compound; space group; case; functional; result
corundum-type vanadium sesquioxide (V2O3); -; -3.6% biaxial strain parallel to (10-10), zero out-of-plane strain; PBEsol+DMFT; γel 50.80 mJ/(mol K²)
ZrTaNbN; P4mm; -; PBEsol+DMFT; γel 5.124 mJ/(mol K²)
Ni5S8 (nickel sulfide); F-43m; -; DFT-r2SCAN; "E_hull 59 meV atom⁻¹; cohesive energy 4.01 eV atom⁻¹; total density of states (TDOS) at EF 0.41 per eV per atom; γ_bare 12.6 mJ/(mol K²); calculated density 4.42 g/cm^3"
BaSeF; C2/m; -; r²SCAN+rVV10; "phonon entropy at 50 K 15.9 J/(mol K); phonon entropy at 100 K 43.8 J/(mol K); phonon entropy at 200 K 85.5 J/(mol K); phonon entropy at 298 K 113.1 J/(mol K); phonon entropy at 600 K 164.1 J/(mol K); phonon entropy at 1000 K 201.9 J/(mol K)"
intermetallic TaPd2Al; P4/mmm; ε_biax = -1% in the (001) plane; PBEsol+DMFT; γel 5.236 mJ/(mol K²)
CsLi2Sb; P-3m1; -; r²SCAN+rVV10, harmonic; "band-edge frequency ratio f_upper/f_lower of the first phononic bandgap calculated with r2SCAN (1 if no gap exists) 1.52; E_ZPE (r2SCAN) 31.4 meV atom⁻¹; harmonic vibrational entropy at 298 K from r2SCAN 152.0 J/(mol K)"
Hf2PdSi2 (hafnium palladium silicide); P4/mbm; -; PBEsol+DMFT; γel 4.110 mJ/(mol K²)
NiAg6; I4/mmm; -; PBEsol+DMFT; γel 9.849 mJ/(mol K²)
intermetallic HfRuIr2; P4/mmm; -; DFT-r2SCAN; "E_hull 62 meV atom⁻¹; cohesive energy 7.37 eV atom⁻¹; total density of states (TDOS) at EF 1.04 per eV per atom; γ_bare 9.80 mJ/(mol K²); calculated density 18.08 g/cm^3; heat of formation with spin-orbit effects included -0.651 eV atom⁻¹"
VCuAl; P4/nmm; -; PBEsol+DMFT; γel 4.890 mJ/(mol K²)
Mo4AlS8 (molybdenum aluminum sulfide); I-4m2; (001) surface, 4.8 Å slab; PBEsol+DMFT; γel 29.84 mJ/(mol K²)
ZnV2C MAX phase; -; -; r²SCAN+DMFT at 600 K with a fixed double counting; "magnetic-ion contribution to the states at the poorer edge of the DMFT gap (0 if there is no gap or a wide band sets it) 0.00 %; electronic heat capacity coefficient by DMFT 4.48 mJ/(mol K²)"